Computed values

AuGaSn (P2₁3)
functional: r2SCAN+rVV10
share of sunlight that a flat surface absorbs: 21 %
plasmonic quality −ε1/ε2 at 633 nm: 0.81
reflectance at 633 nm: 74 %
transmittance of daylight through a film 10 nm thick: 17 %
contrast of the reflectance between polarisations at 633 nm: 0 points
mean ε2 of the transitions between bands from 800 to 2500 nm: 54.4

Li₂Sn₅ (P4/mbm)
functional: DFT-r2SCAN
share of sunlight that a flat surface absorbs: 13 %
plasmonic quality −ε1/ε2 at 800 nm: 1.54
reflectance at 800 nm: 85 %
transmittance of daylight through a film 10 nm thick: 19 %
contrast of the reflectance between polarisations at 800 nm: 9 points
ratio of the second-greatest to the greatest of the three principal plasma energies: 0.95

C54 titanium digermanide (Fddd)
functional: DFT-r2SCAN
share of sunlight that a flat surface absorbs: 43 %
plasmonic quality −ε1/ε2 at 300 nm: 0.13
reflectance at 300 nm: 53 %
transmittance of daylight through a film 10 nm thick: 20 %
contrast of the reflectance between polarisations at 300 nm: 19 points
ratio of the second-greatest to the greatest of the three principal plasma energies: 0.97

Sc2Pt (Pnma)
functional: DFT-r2SCAN
share of sunlight that a flat surface absorbs: 49 %
plasmonic quality −ε1/ε2 at 633 nm: 0.01
reflectance at 633 nm: 53 %
transmittance of daylight through a film 10 nm thick: 31 %
contrast of the reflectance between polarisations at 633 nm: 3 points
ratio of the second-greatest to the greatest of the three principal plasma energies: 0.88

gallium(III) antimonide (I-4m2)
functional: r2SCAN+rVV10
share of sunlight that a flat surface absorbs: 26 %
plasmonic quality −ε1/ε2 at 1064 nm: 0.79
reflectance at 1064 nm: 71 %
transmittance of daylight through a film 10 nm thick: 9 %
contrast of the reflectance between polarisations at 1064 nm: 6 points
ratio of the second-greatest to the greatest of the three principal plasma energies: 0.95

BaZnGe (P6₃/mmc)
functional: DFT-r2SCAN
share of sunlight that a flat surface absorbs: 57 %
plasmonic quality −ε1/ε2 at 633 nm: 0.00
reflectance at 633 nm: 47 %
transmittance of daylight through a film 10 nm thick: 40 %

ReIn3P2 (P-6m2)
functional: r2SCAN+rVV10
share of sunlight that a flat surface absorbs: 31 %
plasmonic quality −ε1/ε2 at 633 nm: 0.40
reflectance at 633 nm: 68 %

SrIn (Pm-3m)
functional: DFT-r2SCAN
share of sunlight that a flat surface absorbs: 34 %
plasmonic quality −ε1/ε2 at 555 nm: 0.30
reflectance at 555 nm: 51 %
transmittance of daylight through a film 10 nm thick: 38 %
contrast of the reflectance between polarisations at 555 nm: 0 points
ratio of the second-greatest to the greatest of the three principal plasma energies: 1

ScSn (I41/amd)
functional: DFT-r2SCAN
share of sunlight that a flat surface absorbs: 51 %
plasmonic quality −ε1/ε2 at 633 nm: 0.00
reflectance at 633 nm: 49 %
transmittance of daylight through a film 10 nm thick: 27 %
contrast of the reflectance between polarisations at 633 nm: 7 points
ratio of the second-greatest to the greatest of the three principal plasma energies: 1

Mg₂B₃C (P-6m2)
functional: DFT-r2SCAN
share of sunlight that a flat surface absorbs: 40 %
plasmonic quality −ε1/ε2 at 633 nm: 1.00
reflectance at 633 nm: 58 %
transmittance of daylight through a film 10 nm thick: 64 %
contrast of the reflectance between polarisations at 633 nm: 13 points

β-strontium disilicide
functional: DFT-r2SCAN
share of sunlight that a flat surface absorbs: 44 %
plasmonic quality −ε1/ε2 at 800 nm: 0.46
reflectance at 800 nm: 67 %
transmittance of daylight through a film 10 nm thick: 42 %
contrast of the reflectance between polarisations at 800 nm: 14 points

Ta₂Si₃Te (Cmcm)
functional: r2SCAN+rVV10
share of sunlight that a flat surface absorbs: 52 %
plasmonic quality −ε1/ε2 at 633 nm: 0.00
reflectance at 633 nm: 46 %
transmittance of daylight through a film 10 nm thick: 33 %
contrast of the reflectance between polarisations at 633 nm: 6 points
ratio of the second-greatest to the greatest of the three principal plasma energies: 1

Na₈Pd₃As (R-3m)
functional: DFT-r2SCAN
share of sunlight that a flat surface absorbs: 48 %
plasmonic quality −ε1/ε2 at 633 nm: 0.09
reflectance at 633 nm: 42 %
transmittance of daylight through a film 10 nm thick: 46 %
contrast of the reflectance between polarisations at 633 nm: 12 points
ratio of the second-greatest to the greatest of the three principal plasma energies: 1

Sc2In6SnC (R-3m)
functional: DFT-r2SCAN
share of sunlight that a flat surface absorbs: 18 %
plasmonic quality −ε1/ε2 at 532 nm: 1.99
reflectance at 532 nm: 85 %
transmittance of daylight through a film 10 nm thick: 12 %
contrast of the reflectance between polarisations at 532 nm: 4 points

In₃NbS₂ (P-6m2)
functional: DFT-r2SCAN
share of sunlight that a flat surface absorbs: 30 %
plasmonic quality −ε1/ε2 at 633 nm: 1.11
reflectance at 633 nm: 69 %
transmittance of daylight through a film 10 nm thick: 38 %

YPtGa (Pnma)
functional: DFT-r2SCAN
share of sunlight that a flat surface absorbs: 42 %
plasmonic quality −ε1/ε2 at 633 nm: 0.18
reflectance at 633 nm: 53 %
share of daylight that a film 10 nm thick passes: 36 %